First-principles data

Formula & Space group & Functional & Result \\
\hline
PbGeSi₁₀ & No. 1 & GFN1-xTB (tight binding) & unit cell volume (Z = 1) 283.0 Å³ \\
D022 TiAl3 & I4/mmm & HSE06 & unit cell volume 125.0 Å³; number of formula units Z 2 \\
GaInNAs & No. 31 & vdW-DF3-opt2 & cell volume (Z = 2) 152.2 Å³; volume per atom 19.03 Å³ \\
MgNi2Ga & P42/mmc & MACE-MPA-0 (machine-learned potential) & cell volume V 210.8 Å³; number of atoms in the cell 16 \\
Pt5Te4 & P21/c & r2SCAN & volume of the unit cell (18 atoms) 393.0 Å³ \\
Ba₂AcSbO₆ & No. 148 & r2SCAN+rVV10 & unit cell volume (hexagonal axes) 498.0 Å³; number of formula units Z 3; volume per atom 16.60 Å³ \\
KRuF₆ & No. 166 & r2SCAN & volume of the conventional unit cell (hexagonal axes) 357.4 Å³; number of atoms in the cell 24 \\
KNaLaInPb₄ & No. 123 & r2SCAN & unit cell volume (Z = 1) 244.4 Å³ \\
PbS3 & P21/m & r2SCAN+rVV10 & volume of the unit cell 213.0 Å³; number of formula units Z 2 \\
WN & P63mc & PBEsol & unit cell volume 160.1 Å³; number of atoms in the cell 16; volume per atom 10.01 Å³ \\
MgCd₂Sc₆Pb₃ & No. 12 & MACE-MPA-0 (machine-learned potential) & cell volume 554.1 Å³; number of formula units Z 2; volume per atom 23.09 Å³ \\
YZn₄ & No. 139 & r2SCAN & volume of the unit cell (Z = 2) 171.7 Å³ \\
TaAs & I41md & r2SCAN+SOC & unit cell volume 139.3 Å³; number of atoms in the cell 8 \\
NiRh₆Pd & No. 12 & r2SCAN & volume of the conventional unit cell 217.0 Å³; number of formula units Z 2 \\
TiSi₂O₆ & No. 72 & HSE06 & cell volume V 529.2 Å³; number of atoms in the cell 36 \\
Tl₄WF₆ & No. 128 & r2SCAN+U & cell volume (22 atoms) 494.1 Å³ \\
Nb2CuAl3 & R-3m & r2SCAN & unit cell volume (hexagonal axes) 271.3 Å³; number of atoms in the cell 18; volume per atom 15.07 Å³ \\
ordered Bi₂Se₂.₅S₀.₅ & No. 6 & SevenNet-l3i5+D3(BJ) (machine-learned potential) & unit cell volume 277.8 Å³; number of atoms in the cell 10; volume per atom 27.78 Å³ \\
MnWV₄ & No. 216 & MACE-MPA-0 (machine-learned potential) & cell volume (Z = 4) 338.5 Å³ \\
AlB₂P₃ & No. 156 & LDA & conventional cell volume (Z = 1) 83.93 Å³; volume per atom 13.99 Å³ \\
FrCsPtH₂ & No. 63 & PBEsol & unit cell volume 508.7 Å³; number of atoms in the cell 20 \\
ordered In₀.₅Al₀.₅As₀.₂₅P₀.₅Sb₀.₂₅ & No. 6 & PBEsol & volume of the unit cell (8 atoms) 204.2 Å³ \\
zinc-blende BP & F-43m & PBEsol & unit cell volume 92.41 Å³; number of atoms in the cell 8; volume per atom 11.55 Å³ \\
Hf2NbAs & P4/mmm & r2SCAN & unit cell volume 75.43 Å³; number of atoms in the cell 4 \\